Calculated properties

When a vertical GeBi₂Te₄/Cu₂WS₄ heterostructure of monolayers is calculated with r2SCAN+rVV10, the binding energy is 13.20 meV/Å² and the spacing is 3.333 Å. When LaSc2Ag2 in P4/mbm is calculated with r²SCAN, the net magnetic moment is 0.0 μB/atom. When Pt₃K₂O₈ in C2/m, No. 12 is calculated with r²SCAN, the density is 6.65 g/cm³, the energy above competing phases is 16 meV/atom, the cohesive energy is 4.10 eV/atom and the states at Fermi level is 0.08 per eV per atom. When HgAl2S4 in Fd-3m is calculated with r²SCAN, the mean Bader charge (Hg) is 0.61 e, the mean Bader charge (Al) is 2.36 e and the mean Bader charge (S) is -1.33 e. When Bi₄Pd₄Zr₃ in I4̄2m, No. 121 is calculated with r²SCAN, the bulk modulus is 100 GPa. We ran r2SCAN+rVV10 on AuRb₆H₂Cl₃ in C2/m, No. 12 and found that its energy above hull is 44 meV/atom, its cohesive energy is 2.68 eV/atom, its density is 3.36 g/cm³ and its formation energy with spin-orbit coupling is -1.221 eV/atom. When Mn₇Y₄Ge₆ in Im3̄m, No. 229 is calculated with r²SCAN, the log moment slope with log volume is 0.62 and the hydrostatic bulk modulus is 82.3 GPa. We ran r²SCAN on W migration by the interstitial mechanism in ZrO2 in P21/c (monoclinic, charge +6) (remark: r2SCAN's barrier changed by -0.81 eV from the smaller supercell to the larger, so it may not be converged in the cell's size; The r2SCAN search in 96 sites also met a path whose top is at only about 2.0 eV) and found that its migration barrier (along [1 0 1]) is 2.24 eV and its upper bound on the migration barrier (in all three dimensions) is 2.90 eV. We ran r2SCAN+rVV10 with HSE06 band edges on fluorine replacing selenium (F_Se) in Ba₂TeSe₂ in I4/mmm, No. 139 (Δμ at the growth limit of lowest defect ΔH_f) and found that its formation energy with Fermi level in mid gap is 1.28 eV. We ran r²SCAN on CmIr₂ in Fd3̄m, No. 227 and found that its permittivity at 633 nm (ε1) is -10 and its permittivity at 633 nm (ε2) is 39. We ran r²SCAN on Ta6FeGa2 in P-62m and found that its permittivity at 633 nm (ε1) is 1.6 and its permittivity at 633 nm (ε2) is 25. We ran r²SCAN on Eu₂BN₂I in P2₁/m, No. 11 and found that its calculated band gap is 0.4 eV. We ran r2SCAN+U+rVV10 on Fe₂CaNaCl₈ in P1̄, No. 2 and found that its distance to the next valence band of its spin is 0.98 eV. We ran G0W0@r2SCAN (with r2SCAN's spin-orbit coupling added) on Zn₂Si₂SbAs₃ in C2, No. 5 and found that its calculated least direct gap by G0W0 with spin-orbit coupling is 1.43 eV and its calculated excess of the least direct gap over the band gap by G0W0 with spin-orbit coupling is 0.00 eV. When PdLiP in F4̄3m, No. 216 is calculated with RPA@r2SCAN, the formation energy is -0.4 eV/atom. When Ba2LaTaO6 in R-3 (+2.4% uniaxial strain along [1-100], other dimensions held) is calculated with MACE-MPA-0 (machine-learned potential), the energy relative to the unstrained cell is 5.157 meV/atom and the uniaxial stress, positive in tension is 4.317 GPa. When the 121Sb Mössbauer spectrum of Bi3Sb in R3m is calculated with r2SCAN+rVV10, the isomer shift against InSb (Sb) is -2.34 mm/s, the quadrupole coupling (Sb) is 2.64 mm/s, the field gradient Vzz (Sb) is -6.01 ×10²¹ V/m² and the field gradient's asymmetry (Sb) is 0.00. We ran HSE on Sr3PbNiO6 in R-3c and found that its calculated band gap is 2.1 eV. When Ti₃Cr₂La₂Ba₃O₁₅ in Cmmm, No. 65 is calculated with r2SCAN+U, the shear modulus is 116 GPa, the Young's modulus is 288 GPa, the Poisson ratio is 0.24, the density is 6.34 g/cm³, the hydrostatic bulk modulus is 186 GPa and the universal anisotropy index is 0.01. We ran r²SCAN on CsAc3F10 in Fm-3m and found that its calculated band gap is 7.0 eV. We ran r²SCAN on VBaNaF₆ in P312, No. 149 (-0.5% (0001) biaxial strain) and found that its net magnetic moment is 0.2 μB/atom. We ran GGA-PBEsol on Zn₄TeSe₃ in Cm, No. 8 and found that its bulk modulus is 28 GPa. When pyrochlore Lu2V2O7 in Fd-3m is calculated with r2SCAN+U, the swelling on filling with Li is 8.6 %, the mean voltage on filling with Li is 1.11 V, the energy above rivals once filled with Li is 124 meV per atom and the mean binding energy of Li in the voids is 1.11 eV. When ZrSr₂BaO₅ in Immm, No. 71 is calculated with r²SCAN, the mean Bader charge (Ba) is 1.56 e, the mean Bader charge (Sr) is 1.56 e, the mean Bader charge (Zr) is 2.60 e and the mean Bader charge (O) is -1.46 e. We ran r²SCAN on YAuZn2Al in Imm2 and found that its unscreened plasma energy of free electrons is 6.02 eV, its least unscreened plasma energy over polarisations is 5.62 eV, its lowest plasmon is 13.15 eV, its plasmonic quality −ε1/ε2 at 633 nm is 0.56, its sunlight absorbed by an opaque piece is 35 % and its daylight through a 10 nm film is 34 %. When PN₂H in P2₁2₁2₁, No. 19 is calculated with r²SCAN (remark: signs depend on the cell's orientation), the piezoelectric strain coefficient (d14) is 5.3 pC/N, the piezoelectric strain coefficient (d25) is 0.7 pC/N and the piezoelectric strain coefficient (d36) is -0.9 pC/N. We ran GGA-PBEsol on Ag₄LaCa in Imm2, No. 44 and found that its formation energy is -0.3 eV/atom. When tetragonal ZnSnAs₂(100) on cubic CdSe(100), coincidence cell 3 is calculated with HSE (remark: not checked against measurements), the valence offset (film less substrate) is 0.62 eV and the conduction offset (film less substrate) is -0.11 eV. We ran r²SCAN on LiTcO4 in F-43m and found that its volume is 25 Å³/atom. We ran LDA on 2H-SiC in P6₃mc, No. 186 and found that its bulk modulus is 229 GPa. Measurements on SiC (β (cubic), F-43m) find a bulk modulus of 224 GPa. We ran mBEEF on Mg3ZnSTe3 in R3m and found that its volume is 30 Å³/atom. We ran HSE on CdPb₄Te₃S₂ in Imm2, No. 44 and found that its calculated band gap is 0.7 eV.